Simulation summary

| Crystal | Space group | Functional | Lowest optical phonon at the zone centre (negative if imaginary) [cm⁻¹] |
|---|---|---|---|
| Mg3Sc4Ru | P4/mmm | HSE06 hybrid DFT | 71.13 |